First-principles data

Q: What does r2SCAN give for orthorhombic TmMnGe in Pnma?
A: The largest spin moment within a sphere without 4f moments is 3.80 μB and the best other order less best altermagnet is -11 meV per magnetic atom.

Q: What does r2SCAN give for TbCr2Si2 in I4/mmm?
A: The largest spin moment within a sphere without 4f moments is 2.89 μB.